ordered Sn$_{0.25}$Ge$_{0.75}$O (P1, #1), +2.25% biaxial (001) strain at constant perpendicular cell length | r2SCAN+rVV10 | ⟨d$_{NN}$⟩ 1.943 Å | shortest Ge nearest-neighbour distance 1.901 Å | maximum distance from Ge to its first-shell neighbors 1.960 Å
TaBS (R$\bar{3}$m, #166), using the TaBSe cell parameters | r2SCAN+D3(BJ) | ⟨d$_{NN}$⟩ 2.255 Å | mean distance d$_{avg}$ of the 3 nearest atoms from the S site 2.469 Å
BaZrWN4 (P21/m), (110) surface, 8.0 Å film | HSE06 | ⟨d$_{NN}$⟩ 1.996 Å | slab thickness between the outermost nuclei 7.618 Å | minimum atomic pair distance r$_{min}$ 1.805 Å
KInS (Cmcm), (001) surface, 12.0 Å film | r2SCAN | ⟨d$_{NN}$⟩ 2.776 Å | slab thickness between the outermost nuclei 9.387 Å | minimum atomic pair distance r$_{min}$ 2.598 Å